Task: estimate the r²SCAN result for V2Ni2Ga (space group Cmmm).
Answer: bulk modulus 167 GPa

Q: What does r2SCAN+U give for KV$_4$O$_{10}$ (space group Cmcm)?
A: The bulk modulus is 70 GPa.

Q: What does r2SCAN+rVV10 give for Y$_4$IrTe$_2$Se (space group P2/m)?
A: The bulk modulus is 68 GPa.

Q: What does r²SCAN give for Cu$_3$In$_7$ (space group Im$\bar{3}$m)?
A: The bulk modulus is 65 GPa.

Q: What does r²SCAN give for BaPd5P3 (space group Cmcm)?
A: The bulk modulus is 121 GPa.

Task: estimate the MACE-MPA-0 (machine-learned potential) result for Zr8Sn2C4SbAs (space group Imm2).
Answer: bulk modulus 158 GPa

Q: What does r²SCAN give for Hf$_2$Pd$_2$In (space group P4/mbm)?
A: The bulk modulus is 147 GPa.

Task: estimate the r²SCAN result for Mg$_2$Cu$_3$Si (space group R$\bar{3}$m).
Answer: bulk modulus 111 GPa

Task: estimate the r²SCAN result for SrY$_3$Rh$_8$ (space group R3m).
Answer: bulk modulus 153 GPa

Task: estimate the r²SCAN result for Mo$_2$Zn (space group P$\bar{3}$m1).
Answer: bulk modulus 213 GPa

Q: What does PBEsol give for VMoNi8 (space group P4/m)?
A: The bulk modulus is 246 GPa.

Q: What does r²SCAN give for Cu3Au-type TiPt$_3$?
A: The bulk modulus is 259 GPa.